Simulation summary

Crystal  Space group  System  measured  Functional  Remark  Result
Sn2Sb2Te5  P-3m1  electrons in the conduction band  -  HSE06 with spin–orbit coupling  -  Seebeck coefficient at 900 K (doping 1e+18 per cm³) 121 μV/K; Seebeck coefficient at 900 K (doping 1e+20 per cm³) -166 μV/K
Cd5ZnMgTe7  Cm  -  -  GGA-PBEsol  -  computed smallest direct gap 0.898 eV
Si2BAs  P-4  -  -  HSE06 with spin-orbit coupling  -  computed band gap 0.12 eV
glassy As39Se48Te13  -  -  -  r²SCAN+rVV10  a learned potential made the glass  harmonic heat capacity (500 K) 0.293 J/(g K); harmonic heat capacity (600 K) 0.294 J/(g K)
Ti4ZrSe10  P-3m1  -  -  HSE06+D3(BJ)  doubtful  computed band gap 0.24 eV
Li4GeS4 (lithium thiogermanate)  Pnma  on the r2SCAN structure  band gap = 4.13 eV (orthorhombic)  G0W0 from r²SCAN  -  computed band gap 4.59 eV
BeZn2O3  Imm2  substitutional Al impurity at the Be site, in the growth that favours it most  -  r²SCAN with HSE06 band edges  further charges may be stable  formation energy with Fermi level at valence band top (charge +1) -2.60 eV; formation energy with Fermi level at valence band top (charge 0) 0.92 eV
Pt2GdGe2  P4/nmm  (100) facet, 4.3 Å film  -  GGA-PBEsol  -  mean distance to the nearest neighbour 2.521 Å; distance between the film's outermost nuclei 3.423 Å; shortest distance between two atoms 2.453 Å
film of tetragonal BaO2(110) on orthorhombic CaCl2(100)  -  -  -  r²SCAN+rVV10  -  work of separation 0.350 J/m²; shortest distance across 2.15 Å; interface dipole -2.17 eV
glassy Hf0.64Si0.22Zr0.14O2  -  -  -  r²SCAN+rVV10  a learned potential made the glass  electronic dielectric constant 3.90; static dielectric constant 17.3
Ti2WO6  C2  -  -  MN15-L  -  net magnetic moment 0.22 μB/atom
SrHg2Sn2  C2/m  -  -  r²SCAN  -  elastic constant (C44) 23.2 GPa; elastic constant (C55) 19.2 GPa; elastic constant (C66) 20.7 GPa; elastic constant (C15) 0.2 GPa; elastic constant (C25) -5.2 GPa; elastic constant (C35) -1.6 GPa
La4CoZn  P-1  -  -  r²SCAN  -  magnetisation 0.032 T; spin polarisation at Fermi level 5 %
Co3Ga2Al2  R-3m  (0001) surface, 19.2 Å film  -  PBEsol+DMFT  -  largest lasting moment of a d shell in the paramagnet 0.217 μB; largest instantaneous moment of a d shell 1.349 μB; mass enhancement of the quasiparticles 1.342
antifluorite sodium selenide  Fm-3m  -  -  revTPSS  -  computed least direct gap 2.25 eV
La2CuSiAl6  P4mm  -  -  GGA-PBEsol  -  shear modulus (Hill average) 38.43 GPa; Young's modulus (Hill average) 99.99 GPa; elastic constant C11 122.9 GPa; elastic constant C12 51.99 GPa; elastic constant C13 72.68 GPa; elastic constant C33 114.8 GPa